glassy Si-La-Zr-O (cation ratio Si:La:Zr = 39:31:30) by r2SCAN+rVV10 (remark: a learned potential made the glass) -> Cahill-Pohl minimum thermal conductivity at 300 K 0.89 W/(m K), Cahill-Pohl minimum thermal conductivity at high temperature 0.99 W/(m K), longitudinal speed of sound 5.03 km/s, transverse speed of sound 2.64 km/s
glassy Si-Al-B-Ti-O (cation ratio Si:Al:B:Ti = 55:27:11:7) by r2SCAN+rVV10 (remark: a learned potential made the glass; the cells have voids) -> Cahill-Pohl minimum thermal conductivity at 300 K 1.1 W/(m K), Cahill-Pohl minimum thermal conductivity at high temperature 1.3 W/(m K), longitudinal speed of sound 6.13 km/s, transverse speed of sound 3.47 km/s
glassy Hf-Sr-O (cation ratio Hf:Sr = 75:25) by r2SCAN+rVV10 (remark: a learned potential made the glass) -> Cahill-Pohl minimum thermal conductivity at 300 K 0.82 W/(m K), Cahill-Pohl minimum thermal conductivity at high temperature 0.90 W/(m K), longitudinal speed of sound 4.47 km/s, transverse speed of sound 2.37 km/s
glassy Ti-doped Ta2O5 (13 cation % Ti) by r2SCAN+rVV10 (remark: a learned potential made the glass) -> Cahill-Pohl minimum thermal conductivity at 300 K 0.81 W/(m K), Cahill-Pohl minimum thermal conductivity at high temperature 0.88 W/(m K), longitudinal speed of sound 4.30 km/s, transverse speed of sound 2.34 km/s
amorphous Sb16Sn9Se75 by r2SCAN+rVV10 (remark: a learned potential made the glass; its conductivities tend to be high) -> Cahill-Pohl minimum thermal conductivity at 300 K 0.26 W/(m K), Cahill-Pohl minimum thermal conductivity at high temperature 0.26 W/(m K), longitudinal speed of sound 2.18 km/s, transverse speed of sound 1.18 km/s
amorphous Ta59Lu22Si19 oxide by r2SCAN+rVV10 (remark: a learned potential made the glass) -> Cahill-Pohl minimum thermal conductivity at 300 K 0.76 W/(m K), Cahill-Pohl minimum thermal conductivity at high temperature 0.82 W/(m K), longitudinal speed of sound 4.06 km/s, transverse speed of sound 2.21 km/s
amorphous Ge38As29Se33 by r2SCAN+rVV10 (remark: a learned potential made the glass; its conductivities tend to be high) -> Cahill-Pohl minimum thermal conductivity at 300 K 0.39 W/(m K), Cahill-Pohl minimum thermal conductivity at high temperature 0.40 W/(m K), longitudinal speed of sound 2.99 km/s, transverse speed of sound 1.67 km/s
glassy Hf-La-Ta-O (cation ratio Hf:La:Ta = 46:39:15) by r2SCAN+rVV10 (remark: a learned potential made the glass) -> Cahill-Pohl minimum thermal conductivity at 300 K 0.79 W/(m K), Cahill-Pohl minimum thermal conductivity at high temperature 0.85 W/(m K), longitudinal speed of sound 4.47 km/s, transverse speed of sound 2.25 km/s
glassy Nb-Al-Te-O (cation ratio Nb:Al:Te = 35:7:58) by r2SCAN+rVV10 (remark: a learned potential made the glass) -> Cahill-Pohl minimum thermal conductivity at 300 K 0.66 W/(m K), Cahill-Pohl minimum thermal conductivity at high temperature 0.70 W/(m K), longitudinal speed of sound 3.58 km/s, transverse speed of sound 2.07 km/s
glassy Ti-Hf-Al-O (cation ratio Ti:Hf:Al = 55:27:18) by r2SCAN+rVV10 (remark: a learned potential made the glass) -> Cahill-Pohl minimum thermal conductivity at 300 K 1.1 W/(m K), Cahill-Pohl minimum thermal conductivity at high temperature 1.3 W/(m K), longitudinal speed of sound 5.74 km/s, transverse speed of sound 3.09 km/s
amorphous As48Te52 by r2SCAN+rVV10 (remark: a learned potential made the glass; its conductivities tend to be high) -> Cahill-Pohl minimum thermal conductivity at 300 K 0.25 W/(m K), Cahill-Pohl minimum thermal conductivity at high temperature 0.26 W/(m K), longitudinal speed of sound 2.24 km/s, transverse speed of sound 1.20 km/s
glassy Na22.6O55.4Si22 by r2SCAN+rVV10 (remark: a learned potential made the glass) -> Cahill-Pohl minimum thermal conductivity at 300 K 0.92 W/(m K), Cahill-Pohl minimum thermal conductivity at high temperature 1.0 W/(m K), longitudinal speed of sound 5.03 km/s, transverse speed of sound 2.82 km/s
amorphous Ge21Te51Se28 by r2SCAN+rVV10 (remark: a learned potential made the glass; its conductivities tend to be high) -> Cahill-Pohl minimum thermal conductivity at 300 K 0.23 W/(m K), Cahill-Pohl minimum thermal conductivity at high temperature 0.24 W/(m K), longitudinal speed of sound 2.13 km/s, transverse speed of sound 1.16 km/s
amorphous Si95Sr5 oxynitride with 48% N by r2SCAN+rVV10 (remark: a learned potential made the glass) -> Cahill-Pohl minimum thermal conductivity at 300 K 1.3 W/(m K), Cahill-Pohl minimum thermal conductivity at high temperature 1.8 W/(m K), longitudinal speed of sound 7.92 km/s, transverse speed of sound 4.58 km/s
glassy Si33.6Mg1.8O56.3N8.4 by r2SCAN+rVV10 (remark: a learned potential made the glass; the cells have voids) -> Cahill-Pohl minimum thermal conductivity at 300 K 1.2 W/(m K), Cahill-Pohl minimum thermal conductivity at high temperature 1.4 W/(m K), longitudinal speed of sound 6.66 km/s, transverse speed of sound 3.92 km/s
glassy Zr-Al-Ti-O (cation ratio Zr:Al:Ti = 66:22:12) by r2SCAN+rVV10 (remark: a learned potential made the glass) -> Cahill-Pohl minimum thermal conductivity at 300 K 1.2 W/(m K), Cahill-Pohl minimum thermal conductivity at high temperature 1.4 W/(m K), longitudinal speed of sound 6.31 km/s, transverse speed of sound 3.35 km/s
glassy Si15.2Al11.8Hf11O45.9N16.1 by r2SCAN+rVV10 (remark: a learned potential made the glass) -> Cahill-Pohl minimum thermal conductivity at 300 K 1.1 W/(m K), Cahill-Pohl minimum thermal conductivity at high temperature 1.3 W/(m K), longitudinal speed of sound 5.73 km/s, transverse speed of sound 3.19 km/s
glassy Si0.798N0.202:H (16 at.% H, 2.361 g/cc) by r2SCAN+rVV10 (remark: a learned potential made the glass) -> Cahill-Pohl minimum thermal conductivity at 300 K 1.2 W/(m K), Cahill-Pohl minimum thermal conductivity at high temperature 1.5 W/(m K), longitudinal speed of sound 7.75 km/s, transverse speed of sound 4.46 km/s
glassy indium-selenium (13 at.% In and 87 at.% Se) by r2SCAN+rVV10 (remark: a learned potential made the glass; its conductivities tend to be high) -> Cahill-Pohl minimum thermal conductivity at 300 K 0.26 W/(m K), Cahill-Pohl minimum thermal conductivity at high temperature 0.26 W/(m K), longitudinal speed of sound 2.18 km/s, transverse speed of sound 1.16 km/s
glassy SiN0.562 (2.362 g/cc) by r2SCAN+rVV10 (remark: a learned potential made the glass) -> Cahill-Pohl minimum thermal conductivity at 300 K 1.2 W/(m K), Cahill-Pohl minimum thermal conductivity at high temperature 1.6 W/(m K), longitudinal speed of sound 8.34 km/s, transverse speed of sound 5.08 km/s
glassy Hf14.7Y8.5Al7.7Zr5.9O58.8N4.4 by r2SCAN+rVV10 (remark: a learned potential made the glass) -> Cahill-Pohl minimum thermal conductivity at 300 K 1.0 W/(m K), Cahill-Pohl minimum thermal conductivity at high temperature 1.1 W/(m K), longitudinal speed of sound 5.43 km/s, transverse speed of sound 2.82 km/s
glassy Hf-Lu-La-Si-O (cation ratio Hf:Lu:La:Si = 50:30:12:8) by r2SCAN+rVV10 (remark: a learned potential made the glass) -> Cahill-Pohl minimum thermal conductivity at 300 K 0.86 W/(m K), Cahill-Pohl minimum thermal conductivity at high temperature 0.95 W/(m K), longitudinal speed of sound 4.66 km/s, transverse speed of sound 2.44 km/s
glassy germanium-tellurium-selenium (40 at.% Ge, 36 at.% Te and 24 at.% Se) by r2SCAN+rVV10 (remark: a learned potential made the glass; its conductivities tend to be high) -> Cahill-Pohl minimum thermal conductivity at 300 K 0.29 W/(m K), Cahill-Pohl minimum thermal conductivity at high temperature 0.30 W/(m K), longitudinal speed of sound 2.49 km/s, transverse speed of sound 1.37 km/s
glassy (Ti0.39Hf0.37Zr0.24)O2 by r2SCAN+rVV10 (remark: a learned potential made the glass) -> Cahill-Pohl minimum thermal conductivity at 300 K 1.0 W/(m K), Cahill-Pohl minimum thermal conductivity at high temperature 1.2 W/(m K), longitudinal speed of sound 5.33 km/s, transverse speed of sound 2.82 km/s
amorphous ZrO<sub>2</sub>-doped TiO<sub>2</sub> (16 mol% ZrO<sub>2</sub>) by r2SCAN+rVV10 (remark: a learned potential made the glass) -> Cahill-Pohl minimum thermal conductivity at 300 K 1.2 W/(m K), Cahill-Pohl minimum thermal conductivity at high temperature 1.4 W/(m K), longitudinal speed of sound 6.33 km/s, transverse speed of sound 3.36 km/s
glassy arsenic-selenium (44 at.% As and 56 at.% Se) by r2SCAN+rVV10 (remark: a learned potential made the glass; its conductivities tend to be high) -> Cahill-Pohl minimum thermal conductivity at 300 K 0.26 W/(m K), Cahill-Pohl minimum thermal conductivity at high temperature 0.27 W/(m K), longitudinal speed of sound 2.19 km/s, transverse speed of sound 1.16 km/s
glassy Hf32.8Lu4.7Al2O30.3N30.3 by r2SCAN+rVV10 (remark: a learned potential made the glass) -> Cahill-Pohl minimum thermal conductivity at 300 K 0.89 W/(m K), Cahill-Pohl minimum thermal conductivity at high temperature 0.98 W/(m K), longitudinal speed of sound 4.80 km/s, transverse speed of sound 2.49 km/s
glassy Sn-In-Si-Zn-O (cation ratio Sn:In:Si:Zn = 57:20:14:9) by r2SCAN+rVV10 (remark: a learned potential made the glass) -> Cahill-Pohl minimum thermal conductivity at 300 K 0.93 W/(m K), Cahill-Pohl minimum thermal conductivity at high temperature 1.0 W/(m K), longitudinal speed of sound 5.06 km/s, transverse speed of sound 2.59 km/s
glassy HZO (Hf:Zr = 63:37) by r2SCAN+rVV10 (remark: a learned potential made the glass) -> Cahill-Pohl minimum thermal conductivity at 300 K 0.98 W/(m K), Cahill-Pohl minimum thermal conductivity at high temperature 1.1 W/(m K), longitudinal speed of sound 5.24 km/s, transverse speed of sound 2.70 km/s
glassy B0.4C0.24N0.36:H (50 at.% H, 2.376 g/cc) by r2SCAN+rVV10 (remark: a learned potential made the glass; the glass is under strong stress) -> Cahill-Pohl minimum thermal conductivity at 300 K 2.1 W/(m K), Cahill-Pohl minimum thermal conductivity at high temperature 5.3 W/(m K), longitudinal speed of sound 12.8 km/s, transverse speed of sound 6.84 km/s
glassy germanium-antimony-tellurium (10 at.% Ge, 36 at.% Sb and 54 at.% Te) by r2SCAN+rVV10 (remark: a learned potential made the glass; its conductivities tend to be high) -> Cahill-Pohl minimum thermal conductivity at 300 K 0.24 W/(m K), Cahill-Pohl minimum thermal conductivity at high temperature 0.25 W/(m K), longitudinal speed of sound 2.27 km/s, transverse speed of sound 1.20 km/s
glassy silicon-tellurium-selenium (12 at.% Si, 80 at.% Te and 8 at.% Se) by r2SCAN+rVV10 (remark: a learned potential made the glass; its conductivities tend to be high) -> Cahill-Pohl minimum thermal conductivity at 300 K 0.23 W/(m K), Cahill-Pohl minimum thermal conductivity at high temperature 0.23 W/(m K), longitudinal speed of sound 2.17 km/s, transverse speed of sound 1.19 km/s